* Cu$_{3}$PdO$_{4}$ (Pmmm): r2SCAN+U unit cell volume (Z = 1) 90.16 Å³, volume per atom 11.27 Å³
* GdYb$_{2}$SnN (P4/mmm): r²SCAN unit cell volume (5 atoms) 110.9 Å³
* Cs$_{2}$In$_{2}$(Te$_{4}$O$_{10}$)(TeO$_{3}$)$_{2}$ (P$\bar{1}$): AM05 cell volume V 486.7 Å³, number of atoms in the cell 26
* HfZn2Al3 (Cmmm): r²SCAN unit cell volume (12 atoms) 192.4 Å³
* CsRbLiPO$_{4}$ (Pnma): r²SCAN cell volume V 535.7 Å³, number of formula units Z 4
* Sn2ZrTiO4S2 (I4mm): MACE-MPA-0 (machine-learned potential) unit-cell volume 349.3 Å³, number of formula units Z 2, volume per atom 17.46 Å³
* LiGaSTe (Cc): PET-OMAD-S+D3(BJ) (machine-learned potential) cell volume V 367.7 Å³, number of formula units Z 4
* Na$_{2}$SrTa$_{2}$O$_{7}$ (I4mm): r²SCAN unit cell volume (Z = 2) 319.0 Å³
* Zr$_{5}$N$_{2}$ (C2/m): r²SCAN conventional cell volume 485.0 Å³, number of formula units Z 4
* Tl$_{2}$InNpI$_{6}$ (R3): r2SCAN+rVV10 cell volume V (hexagonal axes, 30 atoms) 1374 Å³
* LiAg (P6$_{3}$/mmc): PET-MAD-S 1.6 (machine-learned potential) volume of the unit cell 64.16 Å³, number of formula units Z 2
* GaAlNP (P3m1): GGA-PBE unit cell volume (Z = 1) 61.80 Å³
* Ti$_{3}$TeS$_{4}$ (R$\bar{3}$m): r²SCAN unit cell volume (hexagonal axes, 192 atoms) 3850 Å³
* SnPO4 (C2/m): HSE unit cell volume (Z = 4) 326.2 Å³
* GaN (P$\bar{6}$m2): PET-MAD-S 1.6 (machine-learned potential) volume of the unit cell 19.66 Å³, number of formula units Z 1
* Ruddlesden–Popper Ca$_{3}$Mn$_{2}$O$_{7}$ (Cmc2$_{1}$): PET-OMat-S (machine-learned potential) cell volume V (48 atoms) 557.3 Å³
* CuInSnTe$_{4}$ (Imma): MACE-MPA-0 (machine-learned potential) unit cell volume 867.4 Å³, number of atoms in the cell 28
* ZnMnF$_{6}$ (R$\bar{3}$): r2SCAN+U volume of the unit cell (hexagonal axes, Z = 3) 280.6 Å³, volume per atom 11.69 Å³
* Sb$_{4}$Se$_{2}$STe$_{3}$ (Cm): GGA-PBEsol unit-cell volume 560.4 Å³, number of formula units Z 2
* Ti$_{2}$Cd (I4/mmm): PET-OMat-S (machine-learned potential) cell volume V (Z = 2) 110.8 Å³
* Sc$_{4}$Hf$_{3}$TiN$_{8}$ (R$\bar{3}$m): r²SCAN unit-cell volume (hexagonal axes) 538.1 Å³, number of formula units Z 3
* Tl$_{2}$Te$_{5}$ (I4/m): GGA-PBEsol unit cell volume (14 atoms) 470.8 Å³
* GeSi$_{2}$O$_{6}$ (C2): r²SCAN unit cell volume 232.9 Å³, number of atoms in the cell 18
* SrCa5Se6 (C2/m): HSE conventional cell volume 647.9 Å³, number of atoms in the cell 24, volume per atom 26.99 Å³